DFT results

C12H12CdN10O2 in P2_1/c
functional: r2SCAN+rVV10 shifted to the HSE06 gap
onset of direct absorption at 1 per μm: 4.42 eV
calculated onset above band gap: 0.06 eV
onset of direct absorption at 10 per μm: 4.58 eV
direct absorption at 589 nm: 0.00 per μm
efficiency of an ideal solar cell 0.5 μm thick by direct absorption: 0.0 %

C9H20ClO3PV in P-1
functional: r2SCAN+rVV10 shifted to the HSE06 gap
onset of direct absorption at 1 per μm: 4.58 eV
calculated onset above band gap: 0.05 eV
onset of direct absorption at 10 per μm: 6.50 eV
direct absorption at 589 nm: 0.00 per μm
efficiency of an ideal solar cell 0.5 μm thick by direct absorption: 0.0 %

Ag2BaF6Pd in C2/m
functional: r2SCAN shifted to the HSE06 gap
onset of direct absorption at 1 per μm: 3.59 eV
calculated onset above band gap: 0.30 eV
onset of direct absorption at 10 per μm: 6.47 eV
direct absorption at 589 nm: 0.00 per μm
efficiency of an ideal solar cell 0.5 μm thick by direct absorption: 0.6 %

C8H24AsGaSi2 in P-1
functional: r2SCAN+rVV10 shifted to the HSE06 gap
onset of direct absorption at 1 per μm: 5.15 eV
calculated onset above band gap: 0.09 eV
onset of direct absorption at 10 per μm: 5.72 eV
direct absorption at 589 nm: 0.00 per μm
efficiency of an ideal solar cell 0.5 μm thick by direct absorption: 0.0 %

Cl2CrO2 in P2_1
functional: r2SCAN+rVV10 shifted to the HSE06 gap
onset of direct absorption at 1 per μm: 3.50 eV
calculated onset above band gap: 0.04 eV
onset of direct absorption at 10 per μm: 3.52 eV
direct absorption at 589 nm: 0.00 per μm
efficiency of an ideal solar cell 0.5 μm thick by direct absorption: 1.3 %

Bi2Cl7Li in P-1
functional: r2SCAN shifted to the HSE06 gap + spin-orbit coupling
onset of direct absorption at 1 per μm: 3.51 eV
calculated onset above band gap: 0.21 eV
onset of direct absorption at 10 per μm: 3.60 eV
direct absorption at 589 nm: 0.00 per μm
efficiency of an ideal solar cell 0.5 μm thick by direct absorption: 1.2 %

C5H8BF3N2 in P2_1/m
functional: r2SCAN+rVV10 shifted to the HSE06 gap
onset of direct absorption at 1 per μm: 5.86 eV
calculated onset above band gap: 0.69 eV
onset of direct absorption at 10 per μm: 5.90 eV
direct absorption at 589 nm: 0.00 per μm
efficiency of an ideal solar cell 0.5 μm thick by direct absorption: 0.0 %

C16H24N2NiO10S2 in P-1
functional: r2SCAN+rVV10 shifted to the HSE06 gap
onset of direct absorption at 1 per μm: 3.91 eV
calculated onset above band gap: 0.03 eV
onset of direct absorption at 10 per μm: 4.18 eV
direct absorption at 589 nm: 0.00 per μm
efficiency of an ideal solar cell 0.5 μm thick by direct absorption: 0.1 %

C16H32N8O4PtS4 in P-1
functional: r2SCAN+rVV10 shifted to the HSE06 gap
onset of direct absorption at 1 per μm: 3.59 eV
calculated onset above band gap: 0.00 eV
onset of direct absorption at 10 per μm: 4.79 eV
direct absorption at 589 nm: 0.00 per μm
efficiency of an ideal solar cell 0.5 μm thick by direct absorption: 0.3 %

La4FeO8 in Cmmm
functional: r2SCAN+U shifted to the HSE06 gap
onset of direct absorption at 1 per μm: 3.39 eV
calculated onset above band gap: 0.04 eV
onset of direct absorption at 10 per μm: 3.69 eV
direct absorption at 589 nm: 0.00 per μm
efficiency of an ideal solar cell 0.5 μm thick by direct absorption: 1.7 %

B4Ho2NiO10 in P2_1/c
functional: r2SCAN+U shifted to the HSE06 gap
remark: 4f levels left out
onset of direct absorption at 1 per μm: 5.72 eV
calculated onset above band gap: 0.46 eV
onset of direct absorption at 10 per μm: 6.22 eV
direct absorption at 589 nm: 0.00 per μm
efficiency of an ideal solar cell 0.5 μm thick by direct absorption: 0.0 %

Se4SiZn2 in I-42m
functional: r2SCAN shifted to the HSE06 gap
onset of direct absorption at 1 per μm: 3.28 eV
calculated onset above band gap: 0.16 eV
onset of direct absorption at 10 per μm: 3.91 eV
direct absorption at 589 nm: 0.00 per μm
efficiency of an ideal solar cell 0.5 μm thick by direct absorption: 2.2 %

ClN3Pb in P2_1/m
functional: r2SCAN shifted to the HSE06 gap + spin-orbit coupling
onset of direct absorption at 1 per μm: 3.47 eV
calculated onset above band gap: 0.29 eV
onset of direct absorption at 10 per μm: 3.51 eV
direct absorption at 589 nm: 0.00 per μm
efficiency of an ideal solar cell 0.5 μm thick by direct absorption: 1.3 %

C26H18Br2N2Ni in P-1
functional: r2SCAN+rVV10 shifted to the HSE06 gap
onset of direct absorption at 1 per μm: 3.85 eV
calculated onset above band gap: 0.33 eV
onset of direct absorption at 10 per μm: 4.38 eV
direct absorption at 589 nm: 0.00 per μm
efficiency of an ideal solar cell 0.5 μm thick by direct absorption: 0.3 %

Cs2Fe2O9P2 in P-1
functional: r2SCAN+U shifted to the HSE06 gap
onset of direct absorption at 1 per μm: 4.35 eV
calculated onset above band gap: 0.01 eV
onset of direct absorption at 10 per μm: 4.65 eV
direct absorption at 589 nm: 0.00 per μm
efficiency of an ideal solar cell 0.5 μm thick by direct absorption: 0.0 %

Cl6CsLaRb2 in R3
functional: r2SCAN+rVV10 shifted to the HSE06 gap
onset of direct absorption at 1 per μm: 6.66 eV
calculated onset above band gap: 0.13 eV
onset of direct absorption at 10 per μm: 6.71 eV
direct absorption at 589 nm: 0.00 per μm
efficiency of an ideal solar cell 0.5 μm thick by direct absorption: 0.0 %

Ga2Ge2O7 in C2/m
functional: r2SCAN shifted to the HSE06 gap
onset of direct absorption at 1 per μm: 4.79 eV
calculated onset above band gap: 0.33 eV
onset of direct absorption at 10 per μm: 5.83 eV
direct absorption at 589 nm: 0.00 per μm
efficiency of an ideal solar cell 0.5 μm thick by direct absorption: 0.0 %

gamma-cobalt(II) metavanadate in P-1
functional: r2SCAN+U shifted to the HSE06 gap
onset of direct absorption at 1 per μm: 2.88 eV
calculated onset above band gap: 0.21 eV
onset of direct absorption at 10 per μm: 3.27 eV
direct absorption at 589 nm: 0.00 per μm
efficiency of an ideal solar cell 0.5 μm thick by direct absorption: 5.5 %

Na2AgCaF6 in P1
functional: r2SCAN shifted to the HSE06 gap
onset of direct absorption at 1 per μm: 2.95 eV
calculated onset above band gap: 0.07 eV
onset of direct absorption at 10 per μm: 5.33 eV
direct absorption at 589 nm: 0.00 per μm
efficiency of an ideal solar cell 0.5 μm thick by direct absorption: 1.5 %

ordered Ba0.5Sr0.5S in P4/mmm
functional: r2SCAN+rVV10 shifted to the HSE06 gap
onset of direct absorption at 1 per μm: 3.33 eV
calculated onset above band gap: 0.11 eV
onset of direct absorption at 10 per μm: 3.85 eV
direct absorption at 589 nm: 0.00 per μm
efficiency of an ideal solar cell 0.5 μm thick by direct absorption: 2.2 %

C8H11Cl2CuN2 in P-1
functional: r2SCAN+rVV10 shifted to the HSE06 gap
onset of direct absorption at 1 per μm: 3.51 eV
calculated onset above band gap: 0.06 eV
onset of direct absorption at 10 per μm: 4.32 eV
direct absorption at 589 nm: 0.00 per μm
efficiency of an ideal solar cell 0.5 μm thick by direct absorption: 0.8 %

F9K3Mg2Zn in P-3m1
functional: r2SCAN shifted to the HSE06 gap
onset of direct absorption at 1 per μm: 9.47 eV
calculated onset above band gap: 0.95 eV
onset of direct absorption at 10 per μm: 9.78 eV
direct absorption at 589 nm: 0.00 per μm
efficiency of an ideal solar cell 0.5 μm thick by direct absorption: 0.0 %

hafnyl sulfate in Pnma
functional: r2SCAN shifted to the HSE06 gap
onset of direct absorption at 1 per μm: 5.97 eV
calculated onset above band gap: 0.04 eV
onset of direct absorption at 10 per μm: 6.02 eV
direct absorption at 589 nm: 0.00 per μm
efficiency of an ideal solar cell 0.5 μm thick by direct absorption: 0.0 %

AuBa2BrO2 in R-3m
functional: r2SCAN+rVV10 shifted to the HSE06 gap
onset of direct absorption at 1 per μm: 3.73 eV
calculated onset above band gap: 0.25 eV
onset of direct absorption at 10 per μm: 4.93 eV
direct absorption at 589 nm: 0.00 per μm
efficiency of an ideal solar cell 0.5 μm thick by direct absorption: 0.8 %